Computed values

Within r2SCAN+rVV10, a-Ga₃₀As₅S₆₅ (remark: a learned potential made the glass) is found to have a material density of 3.186 g/cm^3, a Young's modulus of 31.692 GPa, a CN_avg of 2.923, a mean nearest-neighbour bond distance of 2.286 angstrom and an energy of formation from the elements of -0.477 eV per atom.
amorphous 74.6ZrO₂-17.3BaO-8.1Nb₂O₅ (mol%) was studied in r2SCAN+rVV10 (remark: a learned potential made the glass), where its material density equals 5.337 g/cm^3, its Young's modulus equals 104.658 GPa, its average number of nearest neighbors per cation equals 6.590, its mean nearest-neighbour bond distance equals 2.252 angstrom and its energy of formation from the elements equals -3.499 eV per atom.